Calculated properties

DFT (r2SCAN) predicts that Zr3C2 (P-3m1, No. 164) (biaxial ε_∥ = +0.75%, (11-20) plane) has a N(E) within ~0.2 eV of E_F of 0.502 states/eV per atom, an E_strained − E_unstrained of 1.657 meV per atom and an average in-plane stress (tensile positive) of 2.232 GPa.